DFT results

When tetragonal AlPO₄ (No. 82) is calculated with GGA-PBEsol, the cell volume V (Z = 2) is 187.5 Å³. When cubic Be₄IrIn (No. 216) is calculated with r²SCAN, the unit cell volume is 256.6 Å³ and the number of atoms in the cell is 24. When Y5ZrSb6 (C2/m) is calculated with PET-MAD-S 1.6 (machine-learned potential), the conventional cell volume is 692.4 Å³ and the number of formula units Z is 2. We ran GGA-PBEsol on Ir3Ni2Cu (P3m1) and found that its unit cell volume is 76.17 Å³ and its number of formula units Z is 1. When monoclinic Cs₂ZnSiTe₄ (No. 5) is calculated with r²SCAN, the unit cell volume is 658.7 Å³ and the number of formula units Z is 2. When tetragonal AgGaS₂ (No. 140) is calculated with r²SCAN, the unit cell volume is 321.8 Å³ and the number of formula units Z is 4. We ran GGA-PBE on dolomite-type SrSn(BO₃)₂ (No. 148) and found that its unit-cell volume (hexagonal axes, 30 atoms) is 369.3 Å³. We ran RPBE on rhombohedral YAlO₃ (No. 167) and found that its unit cell volume (hexagonal axes) is 319.6 Å³ and its number of formula units Z is 6.